HfAl4Ba5O13 in P63/mmc, #194
functional: r2SCAN
unit cell volume: 651.8 Å³
number of atoms in the cell: 46

ordered Ta0.5Nb0.5N in Imm2, #44
functional: SevenNet-l3i5 (machine-learned potential)
unit cell volume (8 atoms): 88.00 Å³

Zr2Ti in P63/mmc, #194
functional: PBE
unit cell volume: 261.2 Å³
number of atoms in the cell: 12

KLiNb2O6 in R3
functional: SevenNet-0 (machine-learned potential)
unit cell volume (hexagonal axes): 394.5 Å³
number of formula units Z: 3

Ni7Sc4Si2 in Pbam, #55
functional: PBE
unit cell volume (26 atoms): 365.0 Å³

CdSrSSe in R3m, #160
functional: TM
unit cell volume (hexagonal axes): 297.0 Å³
number of atoms in the cell: 12

AlMoC in P4/nmm, #129
functional: PET-MAD-S 1.6 (machine-learned potential)
unit cell volume (Z = 2): 74.58 Å³

Sc2DyK3O6 in C2/m, #12
functional: HSE06
unit cell volume (Z = 2): 347.0 Å³

Fe3Co4Si in P4/mmm
functional: PBEsol
unit cell volume: 86.30 Å³
number of atoms in the cell: 8

YKF4 in R-3m, #166
functional: LDA
unit cell volume (hexagonal axes, Z = 3): 266.2 Å³

Al3ScC3 in P63/mmc, #194
functional: r2SCAN
unit cell volume (14 atoms): 162.1 Å³

In5ZnMg4 in P-1, #2
functional: r2SCAN+D3(BJ)-ATM
unit cell volume: 218.8 Å³
number of formula units Z: 1
volume per atom: 21.88 Å³

Ni2Au2TeO6 in C2/m, #12
functional: PBEsol
remark: not the ground state
unit cell volume: 293.0 Å³
number of formula units Z: 2

Nb3AuZn in P213
functional: r2SCAN
unit cell volume: 338.0 Å³
number of atoms in the cell: 20
volume per atom: 16.90 Å³

AlSF in P4/nmm, #129
functional: HSE06
unit cell volume: 87.91 Å³
number of atoms in the cell: 6

CsZnSb in F-43m
functional: HSE06
unit cell volume: 421.1 Å³
number of formula units Z: 4

AlSnY2C in P4/mmm, #123
functional: HSE06
unit cell volume: 100.8 Å³
number of formula units Z: 1

Cu2B3S4 in R3m, #160
functional: PBE
unit cell volume (hexagonal axes): 783.5 Å³
number of atoms in the cell: 54

CdRh7 in Fm-3m, #225
functional: r2SCAN
unit cell volume: 459.7 Å³
number of atoms in the cell: 32

InNa in Fd-3m, #227
functional: SevenNet-l3i5 (machine-learned potential)
unit cell volume: 420.5 Å³
number of atoms in the cell: 16
volume per atom: 26.28 Å³

Co3Fe in Pmm2, #25
functional: PBE
unit cell volume (Z = 1): 44.36 Å³

HgBaKSb in F-43m, #216
functional: PBEsol
unit cell volume: 545.6 Å³
number of atoms in the cell: 16

ZnCu2GeS2Te2 in Fmm2, #42
functional: r2SCAN-L
unit cell volume: 730.0 Å³
number of formula units Z: 4

Rb2CaSe2 in Ibam
functional: r2SCAN+rVV10
unit cell volume (20 atoms): 755.4 Å³
volume per atom: 37.77 Å³